[SevenNet-l3i5 (machine-learned potential)] CrCo2Se4 [No. 12]: shear modulus (Hill average) = 39.96 GPa, Young's modulus (Hill average) = 102.8 GPa, Poisson's ratio (Hill average) = 0.287, longitudinal speed of sound in a polycrystal = 4.500 km/s, transverse speed of sound in a polycrystal = 2.461 km/s, elastic Debye temperature = 314.9 K
[r2SCAN with spin–orbit coupling] KYGeS4 [No. 4], holes: Seebeck coefficient at 300 K (doping 1e+18 per cm³) = 575 μV/K, Seebeck coefficient at 300 K (doping 1e+19 per cm³) = 377 μV/K, Seebeck coefficient at 300 K (doping 1e+20 per cm³) = 188 μV/K, Seebeck coefficient at 300 K (doping 1e+21 per cm³) = 46 μV/K
[PET-OMat-S+D3(BJ) (machine-learned potential)] P2S3 [No. 2], on the lattice of As2S3: highest zone-centre vibration of the computed cell = 475.1 cm⁻¹
[r²SCAN] K3Mo2O6F3 [No. 194]: electron mass (in the ab plane) = 3.9 m_e, electron mass (along c) = 18 m_e
[r2SCAN+D3(BJ)] HfSeTe, neutral Hf vacancy (next to 4 Se and 2 Te) in a sheet, 27-atom cell, from the pure elements: defect formation energy = 5.58 eV
[r²SCAN] Ca2SnO4 [No. 62]: energy of formation = -2.61 eV/atom
[HSE] Cu2.25Ag0.75AsS4 [Pmn21], random alloy: theoretical band gap = 0.98 eV
[r²SCAN] CeRh2B2C [I4/mmm]: permittivity at 633 nm (ε1) = -0.09, permittivity at 633 nm (ε2) = 24
[r²SCAN] BiMgTiO5 [No. 14]: nearest neighbours (Ti–O) = 1.83 Å, nearest neighbours (Mg–O) = 1.99 Å, nearest neighbours (Bi–O) = 2.17 Å
[PET-OMat-S (machine-learned potential)] Mg2NbIr [No. 216]: lowest optical phonon at the zone centre (negative if imaginary) = 132.3 cm⁻¹
[r²SCAN] Co3Pd5 [No. 25]: volume = 13.6 Å³/atom
[r²SCAN] D03 Fe3Ga, (111) surface plane, outermost layer a half-occupied layer of Fe, subsurface Ga: work function = 4.27 eV